DFT results

PBEsol+DMFT gives BaCaNi2Si2 (space group P4mm) an electronic heat capacity coefficient γ of 10.272 mJ/(mol K²).

PBEsol+DMFT predicts that a 2D sheet of CoTe (space group P4/nmm) (3 layers) has an electronic heat capacity coefficient γ of 7.326 mJ/(mol K²).

PBEsol+DMFT gives Fe(11-20) surface (space group P6/mmm) (9.5 Å film) an electronic heat capacity coefficient γ of 10.86 mJ/(mol K²).

PBEsol+DMFT predicts that L12 Pd$_3$V has an electronic heat capacity coefficient γ of 74.36 mJ/(mol K²).

PBEsol+DMFT predicts that Mn$_3$PdTi$_4$ (space group P4/mmm) has an electronic heat capacity coefficient γ of 28.400 mJ/(mol K²).

PBEsol+DMFT predicts that a slab cut parallel to the (0001) plane of Co$_3$Pd (about 8 Å thick) has an electronic heat capacity coefficient γ of 144.72 mJ/(mol K²).

PBEsol+DMFT predicts that CuRh$_8$ (space group I4/mmm) has an electronic heat capacity coefficient γ of 45.432 mJ/(mol K²).

PBEsol+DMFT predicts that B$_2$CNi$_2$Y (space group I4/mmm) has an electronic heat capacity coefficient γ of 7.872 mJ/(mol K²). In experiments on it, the Sommerfeld coefficient is 19.02 mJ/(mol K²) (single crystal, normal state, heat capacity).

PBEsol+DMFT predicts that B$_4$Cr (space group Immm) (+1.6% biaxial strain in the (001) plane) has an electronic heat capacity coefficient γ of 1.710 mJ/(mol K²).

PBEsol+DMFT gives hexagonal B$_2$V an electronic heat capacity coefficient γ of 3.546 mJ/(mol K²). In experiments on it, the Sommerfeld coefficient is 4.74 mJ/(mol K²).

PBEsol+DMFT predicts that LaY2Co4Pb2 (space group C2/m) (on the lattice of LaY2Co4Ga2) has an electronic heat capacity coefficient γ of 32.427 mJ/(mol K²).

PBEsol+DMFT gives B$_2$CoFe (space group Imm2) an electronic heat capacity coefficient γ of 7.228 mJ/(mol K²).

PBEsol+DMFT gives the (001) surface of Ru2Ni (space group Cmcm) (6.3 Å film) an electronic heat capacity coefficient γ of 13.731 mJ/(mol K²).

PBEsol+DMFT gives YFeB (space group P4/nmm) (at 16 GPa) an electronic heat capacity coefficient γ of 8.208 mJ/(mol K²).

PBEsol+DMFT predicts that Co$_2$InNi$_2$Sb(11-20) surface (space group P-6m2) (6.4 Å film) (remark: not the ground state) has an electronic heat capacity coefficient γ of 86.10 mJ/(mol K²).

PBEsol+DMFT predicts that Al$_5$CoIr$_4$(110) surface (space group P4/mmm) (6.3 Å film) has an electronic heat capacity coefficient γ of 14.67 mJ/(mol K²).